CsAsH2 in P4/mbm was studied in r²SCAN+rVV10, where its volume of the conventional unit cell equals 365.6 Å³ and its number of formula units Z equals 4.

Al2CrGe2Nb3 in P3m1, #156 was studied in PET-OMat-S (machine-learned potential) (remark: not the ground state), where its unit cell volume equals 132.6 Å³ and its number of atoms in the cell equals 8.

Within PET-OMAD-S (machine-learned potential), Ca3CdO4 in Pm-3m, #221 is found to have a volume of the conventional unit cell of 106.9 Å³ and a number of atoms in the cell of 8.

Al3AsS3 in P3m1, #156 was studied in r²SCAN+rVV10, where its cell volume V (7 atoms) equals 142.6 Å³.

Ac3K4NpTe8 in R-3m, #166 was studied in r²SCAN+rVV10, where its unit-cell volume (hexagonal axes, Z = 3) equals 1910 Å³.

Within GGA-PBEsol, GaNi2Pd8 in C2/m, #12 is found to have a cell volume (22 atoms) of 303.6 Å³.

GaGeNaS4 in I-4, #82 was studied in r²SCAN+rVV10, where its conventional cell volume (14 atoms) equals 321.9 Å³ and its volume per atom equals 22.99 Å³.

Within LDA+U, MgZnO2 in Pmmn is found to have a volume of the conventional unit cell of 73.74 Å³ and a number of formula units Z of 2.

Within r²SCAN, F7Na3Sc in Cm, #8 is found to have a unit cell volume of 280.9 Å³, a number of formula units Z of 2 and a volume per atom of 12.77 Å³.

Within rev-vdW-DF2, Al2MgSe4 in R-3m, #166 is found to have a cell volume V (hexagonal axes) of 510.8 Å³, a number of formula units Z of 3 and a volume per atom of 24.32 Å³.

Within GGA-PBE, Al4MoTi in F222, #22 is found to have a conventional cell volume (Z = 4) of 384.8 Å³.

F4KRh in Cmcm, #63 was studied in r²SCAN, where its unit-cell volume equals 375.6 Å³ and its number of atoms in the cell equals 24.

ZnCd2C3N6 in C2/m was studied in optPBE-vdW, where its volume of the unit cell (24 atoms) equals 307.4 Å³.

HfN2VW2 in Amm2, #38 was studied in r²SCAN, where its unit cell volume (12 atoms) equals 151.3 Å³ and its volume per atom equals 12.61 Å³.

BiCoNi4Sb4 in Cmcm, #63 was studied in r²SCAN, where its unit-cell volume equals 699.6 Å³ and its number of atoms in the cell equals 40.

AlAs3In3P in R3m, #160 was studied in MACE-MPA-0 (machine-learned potential), where its unit-cell volume (hexagonal axes, 24 atoms) equals 652.6 Å³ and its volume per atom equals 27.19 Å³.

Si2TaW5 in Pmma, #51 was studied in r²SCAN, where its conventional cell volume (Z = 2) equals 243.8 Å³.

C17H16N2O4 in P-1 was studied in r²SCAN+rVV10, where its cell volume (78 atoms) equals 717.6 Å³.

Within BLYP, Ba2OS5Ti2 in I4/mmm, #139 is found to have a unit cell volume of 445.8 Å³ and a number of formula units Z of 2.

In3Ga2AlAs6 in C2 was studied in PET-OMat-S (machine-learned potential), where its unit cell volume equals 637.9 Å³, its number of formula units Z equals 2 and its volume per atom equals 26.58 Å³.

BFe6Ge2 in P-62m, #189 was studied in r²SCAN, where its conventional cell volume (Z = 1) equals 102.4 Å³ and its volume per atom equals 11.38 Å³.

Within optB88-vdW, NaLiTaNbS6 in R3 is found to have a unit cell volume (hexagonal axes) of 623.2 Å³ and a number of atoms in the cell of 30.

La2HfO2N2 in I4/mmm was studied in GGA-PBE, where its unit-cell volume equals 221.2 Å³ and its number of atoms in the cell equals 14.

Within r²SCAN+rVV10, Nb2Ni3P4 in Pnma, #62 is found to have a cell volume of 502.9 Å³, a number of formula units Z of 4 and a volume per atom of 13.97 Å³.

BaO2 in Immm, #71 was studied in HISS, where its conventional cell volume equals 108.6 Å³, its number of formula units Z equals 2 and its volume per atom equals 18.10 Å³.

Within HSE, N4Zr3 in Pnma, #62 is found to have a volume of the conventional unit cell (28 atoms) of 343.3 Å³.

AsB4N3 in P-43m, #215 was studied in GFN1-xTB (tight binding), where its cell volume V (Z = 1) equals 61.93 Å³.

Within MACE-MPA-0 (machine-learned potential), Cu3Au-type Pt3Zn is found to have a volume of the conventional unit cell (4 atoms) of 60.56 Å³.

BaIrO6Sr2 in C2/m, #12 was studied in GGA-PBEsol, where its cell volume V equals 311.8 Å³, its number of formula units Z equals 2 and its volume per atom equals 15.59 Å³.

La2InGa in P4/mmm was studied in SCAN, where its volume of the unit cell (4 atoms) equals 115.0 Å³.

rock-salt MgSe in Fm-3m, #225 was studied in rev-vdW-DF2, where its cell volume (8 atoms) equals 170.5 Å³.

Rh in Fm-3m, #225 was studied in GGA-PBEsol, where its cell volume (4 atoms) equals 54.59 Å³ and its volume per atom equals 13.65 Å³.